1. Pb₄RhRb (I4/mcm): r²SCAN volume of the conventional unit cell 791.3 Å³, number of formula units Z 4
2. Hf₄C₃N (Pm3̄m): GGA-PBEsol cell volume (Z = 1) 95.90 Å³, volume per atom 11.99 Å³
3. ZrTi2Ni3Si3 (P3m1): SCAN+rVV10 cell volume V 132.3 Å³, number of atoms in the cell 9
4. ScMgSbO₅ (Cmc2₁): r2SCAN+rVV10 cell volume V (Z = 4) 404.5 Å³
5. MoNb₂Se₂Te₄ (P3m1): rev-vdW-DF2 conventional cell volume 227.2 Å³, number of formula units Z 1, volume per atom 25.25 Å³
6. Ni₂LaNO₅ (C2/m): r2SCAN+U volume of the conventional unit cell (72 atoms) 892.8 Å³
7. RbGeBrF₃ (P1): r²SCAN cell volume 255.8 Å³, number of atoms in the cell 12, volume per atom 21.32 Å³
8. NbTl₂CsTe₄ (I4̄2m): r²SCAN cell volume V (16 atoms) 651.3 Å³
9. CoAsS₄ (C2/m): r2SCAN+rVV10 cell volume V 217.7 Å³, number of formula units Z 2
10. Ga₃AlN₄ (P4̄3m): r²SCAN unit cell volume 89.03 Å³, number of formula units Z 1
11. elpasolite YLiCs₂Cl₆ (Fm3̄m): GGA-PBE volume of the unit cell 1195 Å³, number of atoms in the cell 40
12. RbReO4 (Pbcn): r2SCAN+rVV10 volume of the conventional unit cell 458.4 Å³, number of atoms in the cell 24
13. La₆GeTe₅ (C2/m): r2SCAN+rVV10 unit cell volume (24 atoms) 800.2 Å³
14. ZrSrP₂O₈ (C2/m): r²SCAN cell volume V (Z = 2) 335.5 Å³
15. SrLa5W2O12Cl5 (P-1): r2SCAN+rVV10 unit cell volume (Z = 2) 827.5 Å³
16. SnLi₈SiO₈ (Amm2): HSE unit cell volume 349.4 Å³, number of formula units Z 2, volume per atom 9.705 Å³